Ti2NbCo9 (R-3m) was studied in r²SCAN, where its volume of the unit cell (hexagonal axes) equals 442.8 Å³ and its number of formula units Z equals 3.

S7 Se1 Sn2 Zr2 (P3m1, trigonal) was studied in HSE06+D3, where its volume of the unit cell equals 284.7 Å³ and its number of formula units Z equals 1.

Within PET-OMat-S (machine-learned potential), As4 Bi1 In8 P2 Sb1 (I-42m, tetragonal) is found to have a volume of the unit cell (Z = 2) of 986.6 Å³ and a volume per atom of 30.83 Å³.

As1 Br2 Cd2 Sb1 (Pm, monoclinic) was studied in HSE06+D3(BJ), where its volume of the unit cell equals 171.3 Å³ and its number of atoms in the cell equals 6.